Computed values

With DFT-PBE, we obtain for AcAuZn (P63/mmc) a density of 10.51 g/cm³, an energy above competing phases of -20 meV/atom, a cohesive energy of 3.27 eV/atom and a states at Fermi level of 0.69 per eV per atom. Calculations on AcNbO4 (I41/a) with DFT (r2SCAN) yield a density of 6.94 g/cm³, an energy above competing phases of -105 meV/atom and a cohesive energy of 6.98 eV/atom. Calculations on rock-salt CsF (-3% (001) biaxial strain) with DFT (r2SCAN) yield a density of 4.852 g/cm³, a mean distance to the nearest neighbour of 2.917 Å, a shortest distance from F to its first shell of neighbours of 2.917 Å, a longest distance from F to its first shell of neighbours of 3.056 Å and a strain normal to the (001) plane of 1.613 %. Experimentally, unstrained CsF (Fm-3m) has a density of 4.6 g/cm³. Calculations on Al1 Cs2 F6 Na1 (#225) with DFT (r2SCAN) yield a density of 4.49 g/cm³, an energy above competing phases of 16 meV/atom and a cohesive energy of 4.56 eV/atom. Calculations on AuI2Cl (P21/m) with r2SCAN+rVV10 yield a density of 6.36 g/cm³ and a cohesive energy of 2.15 eV/atom. With rev-vdW-DF2, we obtain for Ac1 Cl2 H1 (#194) a density of 5.04 g/cm³ and an energy above competing phases of 21 meV/atom. With DFT (r2SCAN), we obtain for Ga1 La1 Mn1 (#129) a density of 6.17 g/cm³, an energy above competing phases of -7 meV/atom, a cohesive energy of 3.80 eV/atom and a states at Fermi level of 0.42 per eV per atom. Calculations on Cu1 O2 Pb1 (#74) with r2SCAN+rVV10 yield a density of 9.02 g/cm³, an energy above competing phases of 18 meV/atom and a cohesive energy of 4.25 eV/atom. Calculations on BaRh2P2 (I4/mmm) with r2SCAN+rVV10 yield a density of 6.88 g/cm³, an energy above competing phases of -93 meV/atom, a cohesive energy of 5.29 eV/atom and a states at Fermi level of 0.62 per eV per atom. With DFT (r2SCAN), we obtain for Cr3 K1 O8 (#12) a density of 3.03 g/cm³, an energy above competing phases of -37 meV/atom and a cohesive energy of 4.90 eV/atom. With r2SCAN+rVV10, we obtain for ordered LaI2.25Br0.75 (#6) a density of 5.43 g/cm³, an energy above competing phases of 11 meV/atom and a cohesive energy of 4.05 eV/atom. With DFT (r2SCAN), we obtain for anticotunnite Na2S a density of 2.05 g/cm³, an energy above competing phases of 35 meV/atom and a cohesive energy of 2.94 eV/atom. Experimentally, Na2S (Fm-3m) has a density of 1.86 g/cm³ (printed as specific gravity) and a cohesive energy of 2.94 eV per atom (heats of formation).